{"formula": "monoclinic Y2InGaAl3N7", "sg": "#8", "xc": "r2SCANh", "calculated lowest direct bandgap [eV]": 2.977}
{"formula": "rhombohedral RbGaC2O6", "sg": "#148", "xc": "optB86b-vdW", "calculated lowest direct bandgap [eV]": 4.471}
{"formula": "LiNbO3-type magnesium titanate", "sg": "#161", "xc": "MVS", "calculated lowest direct bandgap [eV]": 4.112, "experiment": "MgTiO3 (geikielite, R-3): band gap 3.7 eV"}
{"formula": "orthorhombic TiSi3C4", "sg": "#38", "xc": "LC-ωPBE", "calculated lowest direct bandgap [eV]": 7.537}
{"formula": "hexagonal FrLaS2", "sg": "#194", "xc": "PBEsol", "calculated lowest direct bandgap [eV]": 2.517}
{"formula": "monoclinic IrAuS4", "sg": "#10", "xc": "HSE06", "calculated lowest direct bandgap [eV]": 1.583}
{"formula": "hexagonal CsRbLa2O4", "sg": "#187", "case": "+3% (0001) biaxial strain", "xc": "HSE06", "calculated lowest direct bandgap [eV]": 4.522}
{"formula": "cubic Ba2YAsO6", "sg": "#225", "case": "at the lattice parameters of Ba2ScAsO6", "xc": "HSE06", "calculated lowest direct bandgap [eV]": 6.101}